SrS3O10 in P21/c by r²SCAN => ⟨q_Bader⟩(Sr) 1.77 e, ⟨q_Bader⟩(S) 3.96 e, ⟨q_Bader⟩(O) -1.37 e
MgMnSn intermetallic in Pnma by r²SCAN => ⟨q_Bader⟩(Mg) 1.54 e, ⟨q_Bader⟩(Mn) 0.26 e, ⟨q_Bader⟩(Sn) -1.80 e
thallium lead manganese chloride TlPbMnCl₆ in P1 by r2SCAN+U+rVV10 => ⟨q_Bader⟩(Tl) 0.79 e, ⟨q_Bader⟩(Pb) 1.35 e, ⟨q_Bader⟩(Mn) 1.60 e, ⟨q_Bader⟩(Cl) -0.62 e
dugganite-type Pb₃Zn₃V₂TeO₁₄ by r²SCAN => ⟨q_Bader⟩(Pb) 1.48 e, ⟨q_Bader⟩(Zn) 1.38 e, ⟨q_Bader⟩(V) 2.23 e, ⟨q_Bader⟩(Te) 3.44 e, ⟨q_Bader⟩(O) -1.18 e
Fe5Rh6Zn in Immm by r²SCAN => ⟨q_Bader⟩(Fe) 0.70 e, ⟨q_Bader⟩(Rh) -0.65 e, ⟨q_Bader⟩(Zn) 0.40 e
CsGaH4 in Pnma by r²SCAN => ⟨q_Bader⟩(Cs) 0.85 e, ⟨q_Bader⟩(Ga) 1.06 e, ⟨q_Bader⟩(H) -0.48 e
La₂Rh₄Ge₃As in P-4m2 by r²SCAN => ⟨q_Bader⟩(La) 1.61 e, ⟨q_Bader⟩(Rh) -0.73 e, ⟨q_Bader⟩(Ge) 0.01 e, ⟨q_Bader⟩(As) -0.31 e
SrMg3Pd in P21/m by r²SCAN => ⟨q_Bader⟩(Sr) 1.26 e, ⟨q_Bader⟩(Mg) 0.57 e, ⟨q_Bader⟩(Pd) -2.96 e